Calculated properties

1. Ni3Bi2S2 (No. 74), without spin polarization: r2SCAN crystal density 8.63 g cm⁻³, energy of cohesion 3.74 eV/atom, DOS(E_F) 0.42 per eV per atom; vs experiment: Ni3Bi2S2 (parkerite, Pmc21): density 8.4 g/cm³
2. TiNbO2 (P4mm): r2SCAN magnetization M 0.05 μ_B/atom